Compound & Symmetry & Method & Energy above hull [meV/atom] & Cohesive energy [eV/atom] & States at Fermi level [per eV per atom] & Unenhanced Sommerfeld coefficient [mJ/(mol K²)] & Density [g/cm³] & Formation energy with spin-orbit coupling [eV/atom] \\
\hline
orthorhombic Ba₃Pd₂Bi₃ & Cmcm & r2SCAN+rVV10 & 32 & 3.79 & 0.35 & 6.64 & 8.29 & -0.880 \\